DFT results

compound; case; theory; number of unpaired electrons per defect of charge +1; number of unpaired electrons per defect of charge 0
wurtzite ZnSe; Se(i); r2SCAN with HSE06 band edges; 1; 0.00